Task: estimate the r2SCAN+D3(BJ) result for C6H3F5O3Se (P-1, triclinic) (under an applied pressure of 1.5 GPa).
Answer: V/N 10.4 Å^3/atom

Task: estimate the r2SCAN meta-GGA result for CrPd3Se4 (P-43m, cubic).
Answer: magnetic moment per atom 0.00 Bohr magnetons per atom

Q: What does r2SCAN meta-GGA give for Co2CaGeAs (I4mm, tetragonal)?
A: The electric field gradient Vzz at As is 10.1 ×10²¹ V/m², the EFG asymmetry parameter η at the As site is 0.04, the As NQCC (absolute value) is 76.0 MHz and the highest-frequency As NQR line is 38.0 MHz.

Q: What does HSE06 hybrid DFT give for the (110) CuWTi2 surface (P4/mmm, tetragonal) (6.7 Å slab)?
A: The calculated bandgap is 0.00 eV.

Q: What does r2SCAN shifted to the HSE06 gap give for BiBO3 (Pna21, orthorhombic)?
A: The long-wavelength refractive index is 2.08, the electronic contribution to the dielectric constant is 4.34, the real part of the complex refractive index at 589 nm is 2.14, the double refraction at long wavelengths is 0.076, the birefringence Δn at 589 nm is 0.090 and the Abbe number is 26.

Task: estimate the r2SCAN with HSE06 band edges result for S_B in CuBSeS (Cc, monoclinic) (growth conditions giving the lowest defect formation energy).
Answer: formation energy (EF = Eg/2) 3.46 eV

Task: estimate the r2SCAN shifted to the HSE06 gap result for BaGeIrO6 (P312, trigonal).
Answer: long-wavelength refractive index 2.29, electronic contribution to the dielectric constant 5.26, real part of the complex refractive index at 589 nm 2.52, double refraction at long wavelengths 0.319, birefringence Δn at 589 nm 0.605 and photon energy at which the direct absorption coefficient reaches 1 μm⁻¹ 1.74 eV

Task: estimate the r2SCAN+rVV10 result for BiSnInAu2 (C2/m, monoclinic).
Answer: imaginary part of the dielectric constant due to interband transitions at 0.5 eV 108, imaginary part of the dielectric constant due to interband transitions at 0.75 eV 67, imaginary part of the dielectric constant due to interband transitions at 1 eV 49, imaginary part of the dielectric constant due to interband transitions at 1.25 eV 41, imaginary part of the dielectric constant due to interband transitions at 1.5 eV 36 and imaginary part of the dielectric constant due to interband transitions at 2 eV 24

Q: What does r2SCAN+rVV10 with HSE06 band edges give for N_Se in Zn2TeSe (I-42d, tetragonal)?
A: The trap level Et − Ev (-1/0) is 0.06 eV and the trap depth Ec − Et (-1/0) is 2.23 eV.

Q: What does r2SCAN meta-GGA give for Pt4MgGa5 (Cm) (+2% uniaxial strain along [001], other dimensions held)?
A: The electronic DOS in a window of about ±0.2 eV centered on the Fermi energy is 0.250 states/eV per atom, the total energy per atom referenced to zero strain is 4.142 meV/atom and the tension-positive uniaxial stress is 3.896 GPa.

Q: What does r2SCAN meta-GGA give for NbNi2Zn (Fm-3m)?
A: The modulus of rigidity is 52.0 GPa, the tensile modulus is 143 GPa, the Poisson's ratio ν is 0.38, the crystal density is 8.86 g/cm3, the bulk modulus (K) is 196 GPa and the AU is 1.3.

Task: estimate the r2SCAN meta-GGA result for InAgY (Pnma, orthorhombic).
Answer: colour parameter L* 72, CIE a* 4, colour coordinate b* 5 and C*ab 6

Q: What does GGA-PBEsol give for ReV3Ta2 (R-3m, rhombohedral)?
A: The lowest ω_opt(Γ) (< 0 if imaginary) is 143.6 cm-1.

Q: What does MACE-MPA-0 (machine-learned potential) give for MoIrRuNb (Pmmm, orthorhombic)?
A: The bulk elastic modulus is 248 GPa.

Q: What does r2SCAN meta-GGA give for Ba3Ni2Sn7 (Cmmm)?
A: The electric field gradient Vzz at Ni is -2.37 ×10²¹ V/m², the EFG asymmetry parameter η at the Ni site is 0.45, the Ni NQCC (absolute value) is 9.27 MHz and the highest-frequency Ni NQR line is 4.79 MHz.

Q: What does r2SCAN meta-GGA give for AlZn2Pd3Zr3 (Amm2, orthorhombic)?
A: The imaginary part of the dielectric constant due to interband transitions at 0.5 eV is 73, the imaginary part of the dielectric constant due to interband transitions at 0.75 eV is 35, the imaginary part of the dielectric constant due to interband transitions at 1 eV is 25, the imaginary part of the dielectric constant due to interband transitions at 1.25 eV is 25, the imaginary part of the dielectric constant due to interband transitions at 1.5 eV is 26 and the imaginary part of the dielectric constant due to interband transitions at 2 eV is 25.